Simulation summary

formula & symmetry & system & functional & remark & result \\
\hline
orthorhombic SrCuO$_{2}$ & - & - & r2SCAN shifted to the HSE06 gap & - & zero-frequency electronic refractive index 2.15; clamped-ion dielectric permittivity ε(∞) 4.64; refractive index at 589 nm 2.30; long-wavelength refractive-index anisotropy 0.794; birefringence Δn at 589 nm 1.062; direct absorption edge (α = 1 μm⁻¹) 3.49 eV \\
PtSbS & Pca2$_{1}$, orthorhombic & - & r²SCAN & - & product of resistivity and electron mean free path along the least favourable axis 66.5 ×10⁻¹⁶ Ω m² \\
Gd$_{3}$Au$_{4}$Al$_{2}$ & C2/m, monoclinic & - & r²SCAN & - & ⟨V$_{Bader}$⟩(Gd) 17.7 Å3; ⟨V$_{Bader}$⟩(Au) 30.1 Å3; ⟨V$_{Bader}$⟩(Al) 10.5 Å3 \\
gallium magnesium oxide glass (Mg/(Ga+Mg) = 0.05) & - & - & r2SCAN+rVV10 & a learned potential made the glass & Cahill-Pohl lower limit to the thermal conductivity at 300 K 1.1 W/m-K; Cahill-Pohl minimum thermal conductivity at high temperature 1.2 W/m-K; longitudinal acoustic (LA) sound velocity v$_{LA}$ 5.51 km/s; transverse sound velocity v$_{t}$ 2.91 km/s \\
Tl2Ca3I8 & C2/m & - & r2SCAN+rVV10 & - & minimum Ca–I interatomic distance 3.08 Å; minimum Tl–I interatomic distance 3.44 Å \\
CmCu$_{2}$P$_{2}$ & P$\bar{3}$m1, trigonal & - & r²SCAN & - & net magnetisation 6.61 μB per formula unit; magnetization 0.90 T; spin polarization at the Fermi level -2 % \\
Ta$_{2}$CrRh & P4/mmm, tetragonal & - & r²SCAN & - & Cr quadrupolar coupling constant C$_{Q}$ (absolute value) 9.19 MHz; position of the highest-frequency peak in the chromium NQR spectrum 4.60 MHz; electric field gradient V$_{zz}$ at Rh -7.48 ×10²¹ V/m²; η of the EFG at Rh 0.00 \\
MnSn$_{2}$TaO$_{8}$ & Cmmm, orthorhombic & - & r2SCAN+U & - & D$_{calc}$ 7.19 g/cm³; formation energy per atom including spin-orbit coupling -2.304 eV atom⁻¹ \\
NaInTeS & Cc, monoclinic & - & r2SCAN+rVV10 & - & energy above the hull (EAH) 50 meV atom⁻¹; cohesion energy 3.22 eV atom⁻¹; D$_{calc}$ 4.11 g/cm³; formation energy per atom including spin-orbit coupling -0.873 eV atom⁻¹ \\
BaBi$_{2}$B$_{4}$O$_{10}$ & P2$_{1}$/c, monoclinic & v$_\text{O}$ center, Wyckoff 4e, x = 0.44, y = 0.12, z = 0.41 & DD-RSH-CAM & further charges may be stable & trap level E$_{t}$ − E$_{v}$ (2+/+) 3.38 eV; trap depth E$_{c}$ − E$_{t}$ (2+/+) 2.50 eV; trap level E$_{t}$ − E$_{v}$ (+/0) 3.54 eV; donor ionization energy (+/0) 2.34 eV \\
spinel HgAl$_{2}$Se$_{4}$ & - & - & HSE06+SOC & - & S$_{undoped}$(900 K) with DOS scattering -642 μV/K \\
DyVB$_{4}$ & Pbam, orthorhombic & - & r²SCAN & - & product of resistivity and electron mean free path along the least favourable axis 69.5 ×10⁻¹⁶ Ω m² \\